Simulation summary

DFT-r2SCAN run on IrNiW (#44) finished: imaginary dielectric function ε2 (interband only) at 0.5 eV = 31, imaginary dielectric function ε2 (interband only) at 0.75 eV = 37, imaginary dielectric function ε2 (interband only) at 1 eV = 45, imaginary dielectric function ε2 (interband only) at 1.25 eV = 37, imaginary dielectric function ε2 (interband only) at 1.5 eV = 31, imaginary dielectric function ε2 (interband only) at 2 eV = 35
DFT-r2SCAN run on Zn4SSe3 (#8), (010) slab, 5.9 Å film finished: surface ionisation energy = 6.01 eV
r2SCAN+rVV10 run on La2AsTe (#166) finished: absorption cross section per unit volume of a small sphere in water from 400 to 700 nm = 7.7 μm²/μm³, absorption cross section per unit volume of a small sphere in water from 700 to 1350 nm = 17 μm²/μm³
r2SCAN+U run on brownmillerite-type GaFeCa2O5 finished: hole effective mass along [100] = 0.43 m_e, hole effective mass along c = 0.60 m_e
DFT-r2SCAN run on SnAl5SrBa4 (#187) finished: Ba 5d PDOS at EF (states/eV/Ba atom) = 0.20, Sr 4d PDOS at EF (states/eV/Sr atom) = 0.16, Al 3p PDOS at EF (states/eV/Al atom) = 0.22, Sn 5s PDOS at EF (states/eV/Sn atom) = 0.004, Sn 5p PDOS at EF (states/eV/Sn atom) = 0.30
DFT-HSE06 run on SmRb3P2S8 (#4), (10-2) slab, top layer S, then 2 S, from the bulk band edges (remark: 4f levels left out) finished: surface ionisation energy = 5.57 eV
DFT-r2SCAN run on CrMnCuO4 (#74) finished: nearest-neighbour Mn–O distance = 1.92 Å, nearest-neighbour Cr–O distance = 1.98 Å, nearest-neighbour Cu–O distance = 1.98 Å
DFT-r2SCAN run on Pt3Ge2 (#62) finished: frequency of the highest phonon mode = 246 cm⁻¹, mean vibrational frequency = 127 cm⁻¹, θD (from mean phonon frequency) = 245 K, largest gap in the phonon spectrum = 0 cm⁻¹, ZPE = 23.7 meV atom⁻¹, isochoric specific heat capacity (298 K) = 0.164 J/(g K)
r2SCAN+rVV10 run on cubic TiTc(110)/tetragonal BaTiO3(100) stack (remark: this method failed a lab check: work of separation) finished: work of interfacial separation = 2.54 J m⁻²
DFT-r2SCAN run on Os3Tl2LiO12 (#166) finished: volume = 14.5 Å^3/atom
DFT-r2SCAN run on Sn2Ni2Ba (#12) finished: width of the hyperbolic frequency range = 0.00 eV, avg. Im ε_inter for λ from 800 to 2500 nm = 29
r2SCAN+rVV10 run on rhombohedral RbDyS2(11-20)/cubic Si(100) stack, coincidence cell 3 finished: work of interfacial separation = 1.01 J m⁻², shortest interatomic distance across the interface = 2.23 Å, interface dipole = -2.32 eV
DFT-r2SCAN run on BaMg2PtAg (I4mm) finished: shear modulus = 19.3 GPa, Young's modulus E = 51.3 GPa, Poisson coefficient = 0.33, crystal density = 6.62 g/cm³, bulk modulus under hydrostatic loading = 49.6 GPa, universal anisotropy index (5G_V/GR + KV/KR − 6) = 0.10
DFT-r2SCAN run on In7Ir2Zr (#139) finished: reflectance dip wavelength = 420 nm, reflectivity at the bottom of the spectral dip = 47 %
DFT-r2SCAN run on Ba2Si (Pnma), (001) surface, ending in Ba over Si finished: direction-averaged surface stress (tensile positive) = 0.2 N/m
DFT-PBEsol run on W2VNb (#216) (remark: doubtful: two programs disagree under PBEsol) finished: λ = 0.397
r2SCAN+rVV10 run on VPuCsS4 (#11) finished: D(EF) with spin-orbit interaction = 0.35 per eV per atom
DFT-HSE06 run on CaMg30NiO32 (P4/mmm) finished: calculated Eg = 5.32 eV
CAM-B3LYP+SOC run on Al2In2P3As (#160) finished: calculated direct band gap = 4.125 eV
PET-OMat-S (machine-learned potential) run on InCu2Pd3 (#187) finished: lowest zone-centre optic mode frequency (negative when imaginary) = 49.62 cm⁻¹
r2SCAN shifted to the HSE06 gap run on OsBaF6 (#148) finished: n(0) = 1.65, ε_inf = 2.72, index of refraction at 589 nm = 1.72, zero-frequency electronic birefringence Δn(0) = 0.035, Δn at 589 nm = 0.029, direct-transition absorption onset at α = 1 × 10⁴ cm⁻¹ = 2.30 eV
SevenNet-l3i5 (machine-learned potential) run on Ti2Al2O7 (#15) (remark: doubtful: it relaxed to a cell whose proportions differ from the given one's by over 8%) finished: volume = 12.7 Å^3/atom
DFT-r2SCAN run on SnNiMg (#216) finished: mean Bader charge on magnesium atoms = 1.56 e, mean Bader charge on nickel atoms = -1.18 e, mean Bader charge on tin atoms = -0.38 e
rev-vdW-DF2 run on CuHf (#63) finished: magnetic moment per atom = 0.00 Bohr magnetons per atom
DFT-r2SCAN run on GaCuHf (#186) finished: shear modulus = 89.6 GPa, Young's modulus E = 221 GPa, Poisson coefficient = 0.23, crystal density = 10.7 g/cm³, bulk modulus under hydrostatic loading = 136 GPa, universal anisotropy index (5G_V/GR + KV/KR − 6) = 0.08
DFT-PBEsol run on BT2 (#12), at 12 GPa finished: harmonic mean of the directional hole effective masses = 2.373 m_e
DFT-r2SCAN run on Pt9YSr2 (#166) finished: Sr 4d PDOS at EF (states/eV/Sr atom) = 0.17, Y 4d PDOS at EF (states/eV/Y atom) = 0.31, Pt 5d PDOS at EF (states/eV/Pt atom) = 0.61
r2SCAN+rVV10 run on C2H18N18 (#2) finished: 2p orbital population per C atom (occupied states) = 2.1, occupied C 2p band centre relative to the VBM = -5.81 eV, 1s orbital population per H atom (occupied states) = 0.5, occupied H 1s band centre relative to the VBM = -6.32 eV, 2p orbital population per N atom (occupied states) = 3.5, occupied N 2p band centre relative to the VBM = -4.31 eV
DFT-r2SCAN run on ScFe4B2 (Cmmm) finished: plasma energy ħω_p = 4.45 eV, square root of the mean-square Fermi velocity = 4.01 ×10⁵ m/s, product of electrical resistivity ρ and carrier mean free path λ = 10.9 ×10⁻¹⁶ Ω m², minimum unscreened plasma frequency = 3.86 eV, largest principal plasma frequency = 4.86 eV, product of resistivity and electron mean free path along the most favourable axis = 9.32 ×10⁻¹⁶ Ω m²
DFT-r2SCAN run on Bi2Gd2O7 (#227) finished: volume = 14.7 Å^3/atom
DFT-r2SCAN run on MnFeAl (P4/nmm) (remark: metallic, and in good metals electrons carry most of the heat) finished: Pugh's ratio B/G = 1.90, longitudinal acoustic velocity = 5.67 km/s, shear-wave speed cs = 3.15 km/s, average sound velocity = 3.51 km/s, θD = 440 K, theoretical minimum κL = 1.2 W m⁻¹ K⁻¹
an index that was given by hand run on ZrMgN2 (#141), gap: HSE06, wavelength: 633, pitch: 285, height: 316 (remark: with an index that was given by hand) finished: efficiency of one zone of a flat lens at a wavelength of 633 nm = 72 %, film n at 633 nm = 2.75, imaginary part of the film's refractive index at 633 nm = 0.00